Computed values

r2SCAN+rVV10 run on trigonal Ag₂Pt₃HfSe₆ [P3̄m1, no. 164] finished: magnetic moment = 0.00 μB per formula unit
r2SCAN+U run on cubic hafnium tungstate finished: magnetic moment = 0.00 μB per formula unit